Simulation summary

Task: estimate the r²SCAN+rVV10 result for CdAl4Sb4S (space group R3m) (at T = 600 K).
Answer: frequency at 50% cumulative lattice thermal conductivity for 100 nm grains 65 cm-1 and frequency at 90% cumulative lattice thermal conductivity for 100 nm grains 107 cm-1

Task: estimate the r2SCAN meta-GGA result for CuInMo2O8 (space group C2/c) (at T = 300 K).
Answer: grain-interior phonon thermal conductivity parallel to a at 100 nm grain size 2.4 W/(m·K), lattice thermal conductivity along the b axis within a single 100 nm grain 1.6 W/(m·K) and lattice contribution to the thermal conductivity along c within one grain of size 100 nm 4.2 W/(m·K)

Q: What does r2SCAN meta-GGA give for Ba2InGa3Ge4 (space group P-4m2)?
A: The ρλ product along the least favorable axis is 149 ×10⁻¹⁶ Ω m².

Task: estimate the PET-MAD-S 1.6 (machine-learned potential) result for ZnCdHg4S2Se4 (space group Cm) (+1.5% biaxial strain in the (100) plane).
Answer: strain energy E_s 2.867 meV per atom and average of the two in-plane principal stresses (tension taken as positive) 1.124 GPa